Computed values

| crystal | symmetry | case | theory | result |
|---|---|---|---|---|
| rhombohedral Sr3P2O8(0001) grown on hexagonal GaN(10-10) | - | - | r2SCAN+rVV10 with HSE06 band edges | VBM of Sr3P2O8 relative to GaN -1.67 eV; CBM of Sr3P2O8 relative to GaN 2.66 eV |
| cadmium zinc telluride Cd4Zn3Te7 | Imm2, #44 | point defect Sb_Cd (site 4 of 4), 1 in 8 | r²SCAN | net spin magnetic moment per cell 1 μB; maximum spin magnetic moment on a single atom 0.369 μB |
| scandium indium nitride Sc4In3N7 | R3m, #160 | -4.5% uniaxial strain along [0001] | r²SCAN | atomic volume 11.6 Å3/atom |
| cubic Li2O(111) grown on rhombohedral Bi2GeTe4(0001) | - | - | r2SCAN+rVV10 with HSE06 band edges | VBM of Li2O relative to Bi2GeTe4 -0.44 eV |